Calculated properties

Calculations on trigonal Al2 Cd1 Pt1 (P3̄m1) with PBEsol yield a volume of the conventional unit cell of 78.71 Å³, a number of formula units Z of 1 and a volume per atom of 19.68 Å³.

Calculations on cubic Hf1 O6 Pb2 Ti1 (Fm3̄m) with r2SCAN yield a volume of the conventional unit cell of 522.1 Å³, a number of formula units Z of 4 and a volume per atom of 13.05 Å³.

With r2SCAN, we obtain for Ni2Fe3Te4 (C2/m) a volume of the conventional unit cell (18 atoms) of 351.7 Å³ and a volume per atom of 19.54 Å³.

With PBE, we obtain for cubic Al (Im3̄m) a volume of the conventional unit cell (2 atoms) of 33.85 Å³ and a volume per atom of 16.93 Å³.

With r2SCAN, we obtain for HoRuGe (Pnma) a volume of the conventional unit cell (12 atoms) of 219.8 Å³ and a volume per atom of 18.32 Å³.

With SOGGA11-X, we obtain for monoclinic Br1 Ca1 Cl1 H4 O2 (Cm) a volume of the conventional unit cell (18 atoms) of 325.2 Å³.

Calculations on monoclinic Se1 Sn3 Te2 (C2/m) with PET-OMat-S (machine-learned potential) yield a volume of the conventional unit cell (Z = 4) of 746.3 Å³.

With r2SCAN, we obtain for NaLa2Sc3 (P-3m1) a volume of the conventional unit cell (6 atoms) of 183.0 Å³ and a volume per atom of 30.50 Å³.

Calculations on rhombohedral ordered Cd₀.₅Zn₀.₅Se₀.₅Te₀.₅ (R3m) with Stillinger-Weber (force field) yield a volume of the conventional unit cell (hexagonal axes) of 336.9 Å³ and a number of atoms in the cell of 12.

Calculations on m-HfO₂ with PBEsol yield a volume of the conventional unit cell (Z = 4) of 134.1 Å³.

With r2SCAN, we obtain for tetragonal Br3 Cs1 Pb1 (I4/mcm) a volume of the conventional unit cell of 814.8 Å³, a number of atoms in the cell of 20 and a volume per atom of 40.74 Å³.

With BEEF-vdW, we obtain for tetragonal C4 Co4 Lu3 Y1 (I4̄2m) a volume of the conventional unit cell (Z = 2) of 349.8 Å³.

Calculations on tetrataenite (FeNi) with PBEsol yield a volume of the conventional unit cell of 21.50 Å³ and a number of formula units Z of 1.

With PBE+D4, we obtain for rhombohedral Sb2 Se2 Te1 (R3̄m) a volume of the conventional unit cell (hexagonal axes, Z = 3) of 417.6 Å³.

Calculations on tetragonal Ba1 F4 Pb1 (P4/nmm) with rev-vdW-DF2 yield a volume of the conventional unit cell (12 atoms) of 212.0 Å³.

Calculations on Mg2Hg3S5 (I-4m2) with PET-MAD-S 1.6 (machine-learned potential) yield a volume of the conventional unit cell of 493.7 Å³, a number of atoms in the cell of 20 and a volume per atom of 24.68 Å³.

Calculations on RuRh2Al3 (P4/mmm) with PBEsol yield a volume of the conventional unit cell of 78.74 Å³ and a number of atoms in the cell of 6.

With r2SCAN, we obtain for Rb4CuGe2O7 (P-1) a volume of the conventional unit cell (Z = 1) of 275.4 Å³.

Calculations on Mo2Ru4RhAl (R-3m) with HSE06 yield a volume of the conventional unit cell (hexagonal axes, 24 atoms) of 334.5 Å³.

With LAK, we obtain for Au (Im-3m) a volume of the conventional unit cell (2 atoms) of 38.69 Å³ and a volume per atom of 19.34 Å³.

With PBE, we obtain for HfVN2 (P-6m2) a volume of the conventional unit cell (Z = 1) of 40.82 Å³.

Calculations on tetragonal Ga2 Sc1 Ti1 (P4/mmm) with r2SCAN yield a volume of the conventional unit cell (4 atoms) of 68.72 Å³ and a volume per atom of 17.18 Å³.

With r2SCAN+rVV10, we obtain for monoclinic Ag1 Ga1 Se3 Zn1 (Cm) a volume of the conventional unit cell of 285.7 Å³ and a number of formula units Z of 2.

With r2SCAN, we obtain for orthorhombic Ac2 Ga5 Ir3 (Ibam) a volume of the conventional unit cell of 794.4 Å³, a number of formula units Z of 4 and a volume per atom of 19.86 Å³.

With r2SCAN, we obtain for TiSi (Cmmm) a volume of the conventional unit cell of 57.50 Å³ and a number of formula units Z of 2.

With rev-vdW-DF2, we obtain for tetragonal Au2 In1 (I4/mmm) a volume of the conventional unit cell of 116.9 Å³ and a number of atoms in the cell of 6.

Calculations on rhombohedral Bi2 Mg1 Te4 (R3̄m) with rVV10 yield a volume of the conventional unit cell (hexagonal axes) of 706.0 Å³, a number of atoms in the cell of 21 and a volume per atom of 33.62 Å³.

With r2SCAN, we obtain for cubic Be3 Se4 Zn1 (P4̄3m) a volume of the conventional unit cell (Z = 1) of 148.3 Å³.

Calculations on ScLuAl2O6 (P21/c) with r2SCAN yield a volume of the conventional unit cell (Z = 2) of 222.3 Å³.

Calculations on monoclinic Al3 As1 Ga1 N3 (Pm) with HSE06 yield a volume of the conventional unit cell (8 atoms) of 104.8 Å³.

Calculations on hexagonal Ba1 Ge3 O9 Sn1 (P6̄c2) with r2SCAN yield a volume of the conventional unit cell (28 atoms) of 428.1 Å³ and a volume per atom of 15.29 Å³.

With LDA, we obtain for tetragonal Cu1 In2 Li1 Te4 (I4̄) a volume of the conventional unit cell of 473.7 Å³ and a number of atoms in the cell of 16.